Simulation summary

When Ta<sub>2</sub>AlGaB<sub>2</sub> (Pm, no. 6) is calculated with SCAN (remark: doubtful: it includes the strain energy of another functional's geometry), the energy of mixing from TaAlB and TaGaB in the Cmcm structure is -11.57 meV/atom.